| formula | space group | functional | remark | result |
|---|---|---|---|---|
| zinc-blende SiSn | - | r2SCAN | - | volume of the unit cell (8 atoms) 217.6 Å³; volume per atom 27.20 Å³ |
| In₄ScAlAs₄N₂ | P3m1, No. 156 | PBEsol | - | volume of the unit cell 268.9 Å³; number of atoms in the cell 12 |
| SiO2 | C2221 | SevenNet-l3i5 (machine-learned potential) | - | unit cell volume (Z = 8) 379.3 Å³ |
| Zr₆CO₂ | P-31m, No. 162 | r2SCAN | - | unit cell volume 146.2 Å³; number of atoms in the cell 9 |
| FeMoO4Br | P4/nmm | r2SCAN+U | - | unit cell volume (14 atoms) 257.2 Å³; volume per atom 18.37 Å³ |
| K₄CdBi₂ | R-3m, No. 166 | PET-OMat-S (machine-learned potential) | - | cell volume V (hexagonal axes, Z = 3) 1023 Å³ |
| TlErTe₂ | R-3m, No. 166 | r2SCAN | not the ground state; doubtful: the cell isn't fully relaxed | unit cell volume (hexagonal axes) 412.5 Å³; number of formula units Z 3 |
| LiB₄F₁₃ | P1, No. 1 | r2SCAN | - | volume of the conventional unit cell 254.9 Å³; number of atoms in the cell 18; volume per atom 14.16 Å³ |